Calculated properties

Task: estimate the r2SCAN meta-GGA result for rhombohedral In<sub>2</sub>Ga<sub>5</sub>As<sub>7</sub> (#160).
Answer: computed energy band gap 0.31 eV

Task: estimate the PET-OMat-S (machine-learned potential) result for trigonal Ta<sub>4</sub>CSb<sub>2</sub>P (#164).
Answer: wavenumber of the lowest-lying optical phonon at the Brillouin zone centre (negative if imaginary) 59.34 cm-1

Task: estimate the r2SCAN+rVV10 shifted to the HSE06 gap result for orthorhombic C<sub>2</sub>H<sub>6</sub>N<sub>2</sub>O (#19).
Answer: static index of refraction (electronic only) 1.63, high-frequency dielectric constant 2.66, 589 nm refractive index 1.65, optical birefringence (λ → ∞) 0.053, birefringence at a wavelength of 589 nm 0.062 and Abbe number V<sub>d</sub> 42

Q: What does r2SCAN+rVV10 give for MoC(11-20) on top of YCo<sub>5</sub>(0001)?
A: The work of separation W<sub>sep</sub> is 4.43 J/m², the closest atomic contact across the interface is 1.95 Å and the contact potential is -0.161 eV.